Computed values

NiMnO2 in R-3m by a learned potential, quasi-harmonic to first order, on a structure that the potential relaxed and DFT didn't => direction-averaged linear CTE at 300 K (MLIP) 10.4 ×10⁻⁶ K⁻¹, mean linear thermal expansion coefficient from 300 to 1000 K predicted by a machine-learning potential 11.9 ×10⁻⁶ K⁻¹, average Grüneisen parameter at 300 K from a machine-learning potential 1.64, MLIP-predicted isochoric thermal pressure coefficient at 300 K 5.69 MPa/K, linear thermal expansion coefficient along the a axis at 300 K from a machine-learning potential 10.2 ×10⁻⁶ K⁻¹, coefficient of thermal expansion in the b direction at 300 K calculated with a machine learning interatomic potential 10.2 ×10⁻⁶ K⁻¹
Nd3Y(BO3)4 in Pm by a learned potential, quasi-harmonic to first order, on a structure that the potential relaxed and DFT didn't => direction-averaged linear CTE at 300 K (MLIP) 12.9 ×10⁻⁶ K⁻¹, mean linear thermal expansion coefficient from 300 to 1000 K predicted by a machine-learning potential 14.2 ×10⁻⁶ K⁻¹, average Grüneisen parameter at 300 K from a machine-learning potential 1.96, MLIP-predicted isochoric thermal pressure coefficient at 300 K 4.73 MPa/K
HfZr2S in P-6m2 by PET-OMAD, quasi-harmonic to first order (on a structure that the potential relaxed and DFT didn't) => direction-averaged linear CTE at 300 K (MLIP) 6.9 ×10⁻⁶ K⁻¹, mean linear thermal expansion coefficient from 300 to 1000 K predicted by a machine-learning potential 7.3 ×10⁻⁶ K⁻¹, average Grüneisen parameter at 300 K from a machine-learning potential 1.11, linear thermal expansion coefficient along the a axis at 300 K from a machine-learning potential 5.7 ×10⁻⁶ K⁻¹, coefficient of thermal expansion in the b direction at 300 K calculated with a machine learning interatomic potential 5.7 ×10⁻⁶ K⁻¹, MLIP-predicted c-axis CTE at 300 K 9.2 ×10⁻⁶ K⁻¹
VO in Pmmn by a learned potential, quasi-harmonic to first order, on a structure that the potential relaxed and DFT didn't => direction-averaged linear CTE at 300 K (MLIP) 3.4 ×10⁻⁶ K⁻¹, mean linear thermal expansion coefficient from 300 to 1000 K predicted by a machine-learning potential 4.7 ×10⁻⁶ K⁻¹, average Grüneisen parameter at 300 K from a machine-learning potential 0.53, MLIP-predicted isochoric thermal pressure coefficient at 300 K 1.76 MPa/K, linear thermal expansion coefficient along the a axis at 300 K from a machine-learning potential 3.4 ×10⁻⁶ K⁻¹, coefficient of thermal expansion in the b direction at 300 K calculated with a machine learning interatomic potential 3.4 ×10⁻⁶ K⁻¹
Y3Pt5Al6 in Immm by a learned potential, quasi-harmonic to first order, on a structure that the potential relaxed and DFT didn't => direction-averaged linear CTE at 300 K (MLIP) 9.4 ×10⁻⁶ K⁻¹, mean linear thermal expansion coefficient from 300 to 1000 K predicted by a machine-learning potential 9.9 ×10⁻⁶ K⁻¹, average Grüneisen parameter at 300 K from a machine-learning potential 1.77, MLIP-predicted isochoric thermal pressure coefficient at 300 K 3.85 MPa/K, linear thermal expansion coefficient along the a axis at 300 K from a machine-learning potential 9.1 ×10⁻⁶ K⁻¹, coefficient of thermal expansion in the b direction at 300 K calculated with a machine learning interatomic potential 6.4 ×10⁻⁶ K⁻¹
Y4Ge3 in I-43d by a learned potential, quasi-harmonic to first order, on a structure that the potential relaxed and DFT didn't => direction-averaged linear CTE at 300 K (MLIP) 9.5 ×10⁻⁶ K⁻¹, mean linear thermal expansion coefficient from 300 to 1000 K predicted by a machine-learning potential 9.8 ×10⁻⁶ K⁻¹, average Grüneisen parameter at 300 K from a machine-learning potential 1.31, MLIP-predicted isochoric thermal pressure coefficient at 300 K 2.13 MPa/K, linear thermal expansion coefficient along the a axis at 300 K from a machine-learning potential 9.5 ×10⁻⁶ K⁻¹, coefficient of thermal expansion in the b direction at 300 K calculated with a machine learning interatomic potential 9.5 ×10⁻⁶ K⁻¹
Nd2LuC6 in I4/mmm by a learned potential, quasi-harmonic to first order, on a structure that the potential relaxed and DFT didn't => direction-averaged linear CTE at 300 K (MLIP) 10.0 ×10⁻⁶ K⁻¹, mean linear thermal expansion coefficient from 300 to 1000 K predicted by a machine-learning potential 11.1 ×10⁻⁶ K⁻¹, average Grüneisen parameter at 300 K from a machine-learning potential 1.50, MLIP-predicted isochoric thermal pressure coefficient at 300 K 3.24 MPa/K, linear thermal expansion coefficient along the a axis at 300 K from a machine-learning potential 13.7 ×10⁻⁶ K⁻¹, coefficient of thermal expansion in the b direction at 300 K calculated with a machine learning interatomic potential 13.7 ×10⁻⁶ K⁻¹
O3-LiFeO2 by a learned potential, quasi-harmonic to first order, on a structure that the potential relaxed and DFT didn't => direction-averaged linear CTE at 300 K (MLIP) 15.2 ×10⁻⁶ K⁻¹, average Grüneisen parameter at 300 K from a machine-learning potential 1.60, MLIP-predicted isochoric thermal pressure coefficient at 300 K 5.71 MPa/K, linear thermal expansion coefficient along the a axis at 300 K from a machine-learning potential 12.5 ×10⁻⁶ K⁻¹, coefficient of thermal expansion in the b direction at 300 K calculated with a machine learning interatomic potential 12.5 ×10⁻⁶ K⁻¹, MLIP-predicted c-axis CTE at 300 K 20.5 ×10⁻⁶ K⁻¹
MgNi2O4 in P2/m by PET-OMat, quasi-harmonic to first order, on a structure that the potential relaxed and DFT didn't => direction-averaged linear CTE at 300 K (MLIP) 9.3 ×10⁻⁶ K⁻¹, mean linear thermal expansion coefficient from 300 to 1000 K predicted by a machine-learning potential 11.5 ×10⁻⁶ K⁻¹, average Grüneisen parameter at 300 K from a machine-learning potential 1.21, MLIP-predicted isochoric thermal pressure coefficient at 300 K 3.59 MPa/K
3R-CuCrO2 by PET-OMat, quasi-harmonic to first order (on a structure that the potential relaxed and DFT didn't) => direction-averaged linear CTE at 300 K (MLIP) 5.8 ×10⁻⁶ K⁻¹, mean linear thermal expansion coefficient from 300 to 1000 K predicted by a machine-learning potential 7.7 ×10⁻⁶ K⁻¹, average Grüneisen parameter at 300 K from a machine-learning potential 0.88, linear thermal expansion coefficient along the a axis at 300 K from a machine-learning potential 10.2 ×10⁻⁶ K⁻¹, coefficient of thermal expansion in the b direction at 300 K calculated with a machine learning interatomic potential 10.2 ×10⁻⁶ K⁻¹, MLIP-predicted c-axis CTE at 300 K -2.9 ×10⁻⁶ K⁻¹
AuScO2 in R-3m by a learned potential, quasi-harmonic to first order, on a structure that the potential relaxed and DFT didn't => direction-averaged linear CTE at 300 K (MLIP) 5.5 ×10⁻⁶ K⁻¹, mean linear thermal expansion coefficient from 300 to 1000 K predicted by a machine-learning potential 6.8 ×10⁻⁶ K⁻¹, average Grüneisen parameter at 300 K from a machine-learning potential 0.98, MLIP-predicted isochoric thermal pressure coefficient at 300 K 2.33 MPa/K, linear thermal expansion coefficient along the a axis at 300 K from a machine-learning potential 8.2 ×10⁻⁶ K⁻¹, coefficient of thermal expansion in the b direction at 300 K calculated with a machine learning interatomic potential 8.2 ×10⁻⁶ K⁻¹
ZrGe in Cmcm by a learned potential, quasi-harmonic to first order, on a structure that the potential relaxed and DFT didn't => direction-averaged linear CTE at 300 K (MLIP) 8.1 ×10⁻⁶ K⁻¹, mean linear thermal expansion coefficient from 300 to 1000 K predicted by a machine-learning potential 8.5 ×10⁻⁶ K⁻¹, average Grüneisen parameter at 300 K from a machine-learning potential 1.48, MLIP-predicted isochoric thermal pressure coefficient at 300 K 2.94 MPa/K, linear thermal expansion coefficient along the a axis at 300 K from a machine-learning potential 5.6 ×10⁻⁶ K⁻¹, coefficient of thermal expansion in the b direction at 300 K calculated with a machine learning interatomic potential 8.2 ×10⁻⁶ K⁻¹
RbCuS in P63/mmc by PET-OMAD, quasi-harmonic to first order (on a structure that the potential relaxed and DFT didn't) => direction-averaged linear CTE at 300 K (MLIP) 21.8 ×10⁻⁶ K⁻¹, linear thermal expansion coefficient along the a axis at 300 K from a machine-learning potential 12.3 ×10⁻⁶ K⁻¹, coefficient of thermal expansion in the b direction at 300 K calculated with a machine learning interatomic potential 12.3 ×10⁻⁶ K⁻¹, MLIP-predicted c-axis CTE at 300 K 40.9 ×10⁻⁶ K⁻¹
MgNi3B2 in P6222 by a learned potential, quasi-harmonic to first order, on a structure that the potential relaxed and DFT didn't => direction-averaged linear CTE at 300 K (MLIP) 9.2 ×10⁻⁶ K⁻¹, mean linear thermal expansion coefficient from 300 to 1000 K predicted by a machine-learning potential 10.8 ×10⁻⁶ K⁻¹, average Grüneisen parameter at 300 K from a machine-learning potential 1.59, MLIP-predicted isochoric thermal pressure coefficient at 300 K 5.31 MPa/K, linear thermal expansion coefficient along the a axis at 300 K from a machine-learning potential 9.7 ×10⁻⁶ K⁻¹, coefficient of thermal expansion in the b direction at 300 K calculated with a machine learning interatomic potential 9.7 ×10⁻⁶ K⁻¹
ScGa2 in Imma by a learned potential, quasi-harmonic to first order, on a structure that the potential relaxed and DFT didn't => direction-averaged linear CTE at 300 K (MLIP) 15.4 ×10⁻⁶ K⁻¹, average Grüneisen parameter at 300 K from a machine-learning potential 1.71, MLIP-predicted isochoric thermal pressure coefficient at 300 K 3.78 MPa/K, linear thermal expansion coefficient along the a axis at 300 K from a machine-learning potential 14.3 ×10⁻⁶ K⁻¹, coefficient of thermal expansion in the b direction at 300 K calculated with a machine learning interatomic potential 18.3 ×10⁻⁶ K⁻¹, MLIP-predicted c-axis CTE at 300 K 13.6 ×10⁻⁶ K⁻¹
Sc4MgRh6Ge6 in Im-3m by PET-OMAD, quasi-harmonic to first order, on a structure that the potential relaxed and DFT didn't => direction-averaged linear CTE at 300 K (MLIP) 10.8 ×10⁻⁶ K⁻¹, mean linear thermal expansion coefficient from 300 to 1000 K predicted by a machine-learning potential 11.3 ×10⁻⁶ K⁻¹, average Grüneisen parameter at 300 K from a machine-learning potential 1.63, MLIP-predicted isochoric thermal pressure coefficient at 300 K 3.89 MPa/K, linear thermal expansion coefficient along the a axis at 300 K from a machine-learning potential 10.8 ×10⁻⁶ K⁻¹, coefficient of thermal expansion in the b direction at 300 K calculated with a machine learning interatomic potential 10.8 ×10⁻⁶ K⁻¹
Fe2Mo3O12 in Pbcn by a learned potential, quasi-harmonic to first order, on a structure that the potential relaxed and DFT didn't => direction-averaged linear CTE at 300 K (MLIP) 1.5 ×10⁻⁶ K⁻¹, mean linear thermal expansion coefficient from 300 to 1000 K predicted by a machine-learning potential 2.8 ×10⁻⁶ K⁻¹, average Grüneisen parameter at 300 K from a machine-learning potential 0.08, MLIP-predicted isochoric thermal pressure coefficient at 300 K 0.15 MPa/K, linear thermal expansion coefficient along the a axis at 300 K from a machine-learning potential 4.8 ×10⁻⁶ K⁻¹, coefficient of thermal expansion in the b direction at 300 K calculated with a machine learning interatomic potential 5.6 ×10⁻⁶ K⁻¹; vs measured: linear thermal expansion coefficient = -14.82 10⁻⁶/K (orthorhombic, above the phase transition, bulk dilatometric value, thermodilatometry)
ScZr in Pmma by PET-OMAD, quasi-harmonic to first order (on a structure that the potential relaxed and DFT didn't) => direction-averaged linear CTE at 300 K (MLIP) 6.8 ×10⁻⁶ K⁻¹, average Grüneisen parameter at 300 K from a machine-learning potential 0.80, linear thermal expansion coefficient along the a axis at 300 K from a machine-learning potential -1.0 ×10⁻⁶ K⁻¹, coefficient of thermal expansion in the b direction at 300 K calculated with a machine learning interatomic potential 1.4 ×10⁻⁶ K⁻¹, MLIP-predicted c-axis CTE at 300 K 20.0 ×10⁻⁶ K⁻¹
CaLaTc4Si4 in P4/mmm by a learned potential, quasi-harmonic to first order, on a structure that the potential relaxed and DFT didn't => direction-averaged linear CTE at 300 K (MLIP) 6.7 ×10⁻⁶ K⁻¹, mean linear thermal expansion coefficient from 300 to 1000 K predicted by a machine-learning potential 7.2 ×10⁻⁶ K⁻¹, average Grüneisen parameter at 300 K from a machine-learning potential 1.25, MLIP-predicted isochoric thermal pressure coefficient at 300 K 2.61 MPa/K, linear thermal expansion coefficient along the a axis at 300 K from a machine-learning potential 1.6 ×10⁻⁶ K⁻¹, coefficient of thermal expansion in the b direction at 300 K calculated with a machine learning interatomic potential 1.6 ×10⁻⁶ K⁻¹
Zr3Mo2Ga3B in P63/mcm by a learned potential, quasi-harmonic to first order, on a structure that the potential relaxed and DFT didn't => direction-averaged linear CTE at 300 K (MLIP) 6.9 ×10⁻⁶ K⁻¹, mean linear thermal expansion coefficient from 300 to 1000 K predicted by a machine-learning potential 7.4 ×10⁻⁶ K⁻¹, average Grüneisen parameter at 300 K from a machine-learning potential 1.45, MLIP-predicted isochoric thermal pressure coefficient at 300 K 3.33 MPa/K, linear thermal expansion coefficient along the a axis at 300 K from a machine-learning potential 7.8 ×10⁻⁶ K⁻¹, coefficient of thermal expansion in the b direction at 300 K calculated with a machine learning interatomic potential 7.8 ×10⁻⁶ K⁻¹
Pd3Hg2S2 in R-3m by PET-OMAD, quasi-harmonic to first order (on a structure that the potential relaxed and DFT didn't) => direction-averaged linear CTE at 300 K (MLIP) 15.2 ×10⁻⁶ K⁻¹, linear thermal expansion coefficient along the a axis at 300 K from a machine-learning potential 12.3 ×10⁻⁶ K⁻¹, coefficient of thermal expansion in the b direction at 300 K calculated with a machine learning interatomic potential 12.3 ×10⁻⁶ K⁻¹, MLIP-predicted c-axis CTE at 300 K 20.8 ×10⁻⁶ K⁻¹
Pd2Cu3Zn4In in R-3m by a learned potential, quasi-harmonic to first order, on a structure that the potential relaxed and DFT didn't => direction-averaged linear CTE at 300 K (MLIP) 17.1 ×10⁻⁶ K⁻¹, mean linear thermal expansion coefficient from 300 to 1000 K predicted by a machine-learning potential 17.6 ×10⁻⁶ K⁻¹, average Grüneisen parameter at 300 K from a machine-learning potential 2.30, MLIP-predicted isochoric thermal pressure coefficient at 300 K 6.53 MPa/K, linear thermal expansion coefficient along the a axis at 300 K from a machine-learning potential 17.5 ×10⁻⁶ K⁻¹, coefficient of thermal expansion in the b direction at 300 K calculated with a machine learning interatomic potential 17.5 ×10⁻⁶ K⁻¹
Ca5Rh6Sb6 in Im-3m by a learned potential, quasi-harmonic to first order, on a structure that the potential relaxed and DFT didn't => direction-averaged linear CTE at 300 K (MLIP) 11.2 ×10⁻⁶ K⁻¹, mean linear thermal expansion coefficient from 300 to 1000 K predicted by a machine-learning potential 11.6 ×10⁻⁶ K⁻¹, average Grüneisen parameter at 300 K from a machine-learning potential 1.60, MLIP-predicted isochoric thermal pressure coefficient at 300 K 2.97 MPa/K, linear thermal expansion coefficient along the a axis at 300 K from a machine-learning potential 11.2 ×10⁻⁶ K⁻¹, coefficient of thermal expansion in the b direction at 300 K calculated with a machine learning interatomic potential 11.2 ×10⁻⁶ K⁻¹
Ba4MgRh6Sb6 in Im-3m by a learned potential, quasi-harmonic to first order, on a structure that the potential relaxed and DFT didn't => direction-averaged linear CTE at 300 K (MLIP) 12.3 ×10⁻⁶ K⁻¹, mean linear thermal expansion coefficient from 300 to 1000 K predicted by a machine-learning potential 12.6 ×10⁻⁶ K⁻¹, average Grüneisen parameter at 300 K from a machine-learning potential 1.62, MLIP-predicted isochoric thermal pressure coefficient at 300 K 2.73 MPa/K, linear thermal expansion coefficient along the a axis at 300 K from a machine-learning potential 12.3 ×10⁻⁶ K⁻¹, coefficient of thermal expansion in the b direction at 300 K calculated with a machine learning interatomic potential 12.3 ×10⁻⁶ K⁻¹